At the r2SCAN level, W$_2$ZnLa$_2$Sr$_2$O$_{12}$ [R$\bar{3}$m] shows a volume of the conventional unit cell (hexagonal axes, 57 atoms) of 726.9 Å³ and a volume per atom of 12.75 Å³. According to PET-OMAD-S (machine-learned potential), AlAg [P2$_1$3] has a volume of the conventional unit cell of 130.4 Å³, a number of formula units Z of 4 and a volume per atom of 16.30 Å³.